Simulation summary

According to r2SCAN meta-GGA, orthorhombic ScZr2NiAu2Al3 (space group Amm2, No. 38) has a unscreened plasma energy of free electrons of 2.79 eV, a least unscreened plasma energy over polarisations of 2.02 eV, a lowest plasmon of 15.35 eV, a sunlight absorbed by an opaque piece of 43 %, a daylight through a 10 nm film of 23 % and a width of hyperbolic range of 0.00 eV.
According to r2SCAN meta-GGA, LaAg3Ti4O12 (space group Im-3) has a unscreened plasma energy of free electrons of 1.51 eV, a lowest plasmon of 0.55 eV, a width of clear window above plasmon of 0.66 eV, a sunlight absorbed by an opaque piece of 76 %, a daylight through a 10 nm film of 56 % and a mean interband ε2 from 800 to 2500 nm of 0.63.
According to r2SCAN meta-GGA, tetragonal CaAu2Al4Si (space group P4/nmm, No. 129) has a unscreened plasma energy of free electrons of 4.57 eV, a least unscreened plasma energy over polarisations of 3.95 eV, a lowest plasmon of 14.11 eV, a sunlight absorbed by an opaque piece of 43 %, a daylight through a 10 nm film of 29 % and a width of hyperbolic range of 0.00 eV.
At the r2SCAN+rVV10 level, monoclinic AgSnSe (space group P21/c, No. 14) shows a unscreened plasma energy of free electrons of 3.07 eV, a least unscreened plasma energy over polarisations of 1.39 eV, a lowest plasmon of 14.32 eV, a sunlight absorbed by an opaque piece of 56 %, a daylight through a 10 nm film of 30 % and a width of hyperbolic range of 0.61 eV.
According to r2SCAN meta-GGA, orthorhombic CaLa2Mg (space group Immm, No. 71) has a unscreened plasma energy of free electrons of 2.92 eV, a least unscreened plasma energy over polarisations of 2.54 eV, a lowest plasmon of 10.09 eV, a plasmonic quality −ε1/ε2 at 633 nm of 0.64, a sunlight absorbed by an opaque piece of 33 % and a daylight through a 10 nm film of 28 %.
At the r2SCAN meta-GGA level, orthorhombic Sc2AuAl (space group Amm2, No. 38) shows a unscreened plasma energy of free electrons of 3.55 eV, a least unscreened plasma energy over polarisations of 2.58 eV, a lowest plasmon of 13.15 eV, a plasmonic quality −ε1/ε2 at 633 nm of 0.20, a sunlight absorbed by an opaque piece of 42 % and a daylight through a 10 nm film of 35 %.
According to r2SCAN meta-GGA, tetragonal Lu2Ni2In (space group P4/mbm, No. 127) has a unscreened plasma energy of free electrons of 3.90 eV, a least unscreened plasma energy over polarisations of 3.48 eV, a lowest plasmon of 14.25 eV, a plasmonic quality −ε1/ε2 at 633 nm of 0.19, a sunlight absorbed by an opaque piece of 37 % and a daylight through a 10 nm film of 26 %.
According to r2SCAN meta-GGA, B82-Zr2Al (space group P63/mmc, No. 194) has a unscreened plasma energy of free electrons of 3.87 eV, a least unscreened plasma energy over polarisations of 3.46 eV, a lowest plasmon of 15.60 eV, a sunlight absorbed by an opaque piece of 46 %, a daylight through a 10 nm film of 22 % and a width of hyperbolic range of 0.00 eV.
At the r2SCAN meta-GGA level, tetragonal Ti5Ir4Ga (space group P4/mmm, No. 123) shows a unscreened plasma energy of free electrons of 4.89 eV, a least unscreened plasma energy over polarisations of 3.05 eV, a lowest plasmon of 12.73 eV, a sunlight absorbed by an opaque piece of 40 %, a daylight through a 10 nm film of 25 % and a width of hyperbolic range of 0.00 eV.
According to r2SCAN meta-GGA, tetragonal SrMgAgSi2 (space group I-4m2, No. 119) has a unscreened plasma energy of free electrons of 4.30 eV, a least unscreened plasma energy over polarisations of 4.01 eV, a lowest plasmon of 13.28 eV, a sunlight absorbed by an opaque piece of 54 %, a daylight through a 10 nm film of 33 % and a width of hyperbolic range of 0.06 eV.
At the r2SCAN meta-GGA level, trigonal ZrTiCSe (space group P-3m1, No. 164) shows a unscreened plasma energy of free electrons of 2.56 eV, a least unscreened plasma energy over polarisations of 1.98 eV, a lowest plasmon of 20.61 eV, a sunlight absorbed by an opaque piece of 49 %, a daylight through a 10 nm film of 39 % and a width of hyperbolic range of 0.00 eV.
At the r2SCAN meta-GGA level, hexagonal Zr3Ti3GeSi2 (space group P-62m, No. 189) shows a unscreened plasma energy of free electrons of 2.67 eV, a least unscreened plasma energy over polarisations of 1.74 eV, a lowest plasmon of 17.66 eV, a plasmonic quality −ε1/ε2 at 633 nm of 0.30, a sunlight absorbed by an opaque piece of 45 % and a daylight through a 10 nm film of 33 %.
At the r2SCAN meta-GGA level, hexagonal BaLaPd4Sn2 (space group P-6m2, No. 187) shows a unscreened plasma energy of free electrons of 5.09 eV, a least unscreened plasma energy over polarisations of 1.74 eV, a lowest plasmon of 10.87 eV, a sunlight absorbed by an opaque piece of 44 %, a daylight through a 10 nm film of 44 % and a width of hyperbolic range of 0.00 eV.
At the r2SCAN meta-GGA level, Zr3Ag2Zn4 (space group P-3m1) shows a unscreened plasma energy of free electrons of 2.81 eV, a lowest plasmon of 13.89 eV, a sunlight absorbed by an opaque piece of 43 %, a daylight through a 10 nm film of 24 %, a width of hyperbolic range of 0.00 eV and a mean interband ε2 from 800 to 2500 nm of 40.
According to r2SCAN+rVV10, monoclinic CaY5Sb6 (space group C2/m, No. 12) has a unscreened plasma energy of free electrons of 2.74 eV, a lowest plasmon of 14.78 eV, a sunlight absorbed by an opaque piece of 62 %, a daylight through a 10 nm film of 46 %, a width of hyperbolic range of 0.00 eV and a mean interband ε2 from 800 to 2500 nm of 13.
At the r2SCAN meta-GGA level, Rh3CuGa2 (space group P-3m1) shows a unscreened plasma energy of free electrons of 5.44 eV, a least unscreened plasma energy over polarisations of 4.60 eV, a lowest plasmon of 14.46 eV, a sunlight absorbed by an opaque piece of 42 %, a daylight through a 10 nm film of 25 % and a width of hyperbolic range of 0.00 eV.
According to r2SCAN meta-GGA, tetragonal Pr3Si2 (space group P4/mbm, No. 127) has a unscreened plasma energy of free electrons of 2.17 eV, a lowest plasmon of 13.35 eV, a sunlight absorbed by an opaque piece of 49 %, a daylight through a 10 nm film of 32 %, a width of hyperbolic range of 0.00 eV and a mean interband ε2 from 800 to 2500 nm of 33.
At the r2SCAN meta-GGA level, orthorhombic Ca3Pd3Zn2 (space group Cmcm, No. 63) shows a unscreened plasma energy of free electrons of 3.89 eV, a least unscreened plasma energy over polarisations of 3.02 eV, a lowest plasmon of 6.98 eV, a plasmonic quality −ε1/ε2 at 633 nm of 0.80, a sunlight absorbed by an opaque piece of 35 % and a daylight through a 10 nm film of 39 %.
According to r2SCAN meta-GGA, hexagonal CaRhSn (space group P-62m, No. 189) has a unscreened plasma energy of free electrons of 3.35 eV, a least unscreened plasma energy over polarisations of 2.45 eV, a lowest plasmon of 12.93 eV, a plasmonic quality −ε1/ε2 at 633 nm of 0.28, a sunlight absorbed by an opaque piece of 39 % and a daylight through a 10 nm film of 29 %.
At the r2SCAN+rVV10 level, monoclinic ZrTiTe4 (space group P2/m, No. 10) shows a unscreened plasma energy of free electrons of 2.28 eV, a least unscreened plasma energy over polarisations of 1.61 eV, a lowest plasmon of 17.46 eV, a sunlight absorbed by an opaque piece of 57 %, a daylight through a 10 nm film of 51 % and a width of hyperbolic range of 0.00 eV.
According to r2SCAN meta-GGA, V2BC (space group Cmcm) has a unscreened plasma energy of free electrons of 4.22 eV, a least unscreened plasma energy over polarisations of 4.00 eV, a lowest plasmon of 12.01 eV, a plasmonic quality −ε1/ε2 at 633 nm of 0.08, a sunlight absorbed by an opaque piece of 43 % and a daylight through a 10 nm film of 24 %.
According to r2SCAN meta-GGA, orthorhombic TiV3W4 (space group Pmmm, No. 47) has a unscreened plasma energy of free electrons of 6.66 eV, a least unscreened plasma energy over polarisations of 5.94 eV, a lowest plasmon of 16.11 eV, a sunlight absorbed by an opaque piece of 35 %, a daylight through a 10 nm film of 19 % and a width of hyperbolic range of 0.00 eV.
According to r2SCAN meta-GGA, trigonal HfTiAsP (space group P-3m1, No. 164) has a unscreened plasma energy of free electrons of 2.81 eV, a least unscreened plasma energy over polarisations of 2.13 eV, a lowest plasmon of 19.64 eV, a sunlight absorbed by an opaque piece of 46 %, a daylight through a 10 nm film of 27 % and a width of hyperbolic range of 0.00 eV.
At the r2SCAN meta-GGA level, orthorhombic Sc9Ni5Ge8 (space group Immm, No. 71) shows a unscreened plasma energy of free electrons of 2.34 eV, a least unscreened plasma energy over polarisations of 1.43 eV, a lowest plasmon of 16.62 eV, a sunlight absorbed by an opaque piece of 49 %, a daylight through a 10 nm film of 31 % and a width of hyperbolic range of 0.00 eV.
At the r2SCAN meta-GGA level, Ag10In6Ga (space group P-31m) shows a unscreened plasma energy of free electrons of 5.78 eV, a least unscreened plasma energy over polarisations of 5.11 eV, a lowest plasmon of 10.02 eV, a plasmonic quality −ε1/ε2 at 633 nm of 1.0, a sunlight absorbed by an opaque piece of 21 % and a daylight through a 10 nm film of 20 %.
At the r2SCAN meta-GGA level, RuPt2Au (space group R-3m) shows a unscreened plasma energy of free electrons of 6.57 eV, a least unscreened plasma energy over polarisations of 5.63 eV, a plasmonic quality −ε1/ε2 at 633 nm of 0.70, a sunlight absorbed by an opaque piece of 23 %, a daylight through a 10 nm film of 15 % and a width of hyperbolic range of 0.00 eV.
At the r2SCAN meta-GGA level, monoclinic Sr2Pd6CuSi (space group C2/m, No. 12) shows a unscreened plasma energy of free electrons of 3.74 eV, a least unscreened plasma energy over polarisations of 3.45 eV, a sunlight absorbed by an opaque piece of 46 %, a daylight through a 10 nm film of 25 %, a width of hyperbolic range of 0.00 eV and a mean interband ε2 from 800 to 2500 nm of 20.
At the r2SCAN meta-GGA level, monoclinic Sr3Zn2In4 (space group C2/m, No. 12) shows a unscreened plasma energy of free electrons of 3.31 eV, a least unscreened plasma energy over polarisations of 2.80 eV, a lowest plasmon of 10.75 eV, a plasmonic quality −ε1/ε2 at 633 nm of 0.22, a sunlight absorbed by an opaque piece of 43 % and a daylight through a 10 nm film of 27 %.
At the r2SCAN meta-GGA level, ScRuIrSi2 (space group I-4m2) shows a unscreened plasma energy of free electrons of 4.98 eV, a least unscreened plasma energy over polarisations of 4.39 eV, a lowest plasmon of 18.58 eV, a sunlight absorbed by an opaque piece of 47 %, a daylight through a 10 nm film of 27 % and a width of hyperbolic range of 0.00 eV.
At the r2SCAN meta-GGA level, orthorhombic YOsB2 (space group Pnma, No. 62) shows a unscreened plasma energy of free electrons of 1.95 eV, a least unscreened plasma energy over polarisations of 1.69 eV, a lowest plasmon of 20.17 eV, a sunlight absorbed by an opaque piece of 52 %, a daylight through a 10 nm film of 24 % and a width of hyperbolic range of 0.00 eV.
According to r2SCAN meta-GGA, A15 W3Si (space group Pm-3n) has a unscreened plasma energy of free electrons of 6.03 eV, a lowest plasmon of 23.77 eV, a sunlight absorbed by an opaque piece of 40 %, a daylight through a 10 nm film of 14 % and a mean interband ε2 from 800 to 2500 nm of 32.
According to r2SCAN+rVV10, cubic LaY6Te8 (space group Fm-3m, No. 225) has a unscreened plasma energy of free electrons of 3.91 eV, a lowest plasmon of 15.71 eV, a sunlight absorbed by an opaque piece of 56 %, a daylight through a 10 nm film of 72 % and a mean interband ε2 from 800 to 2500 nm of 3.7.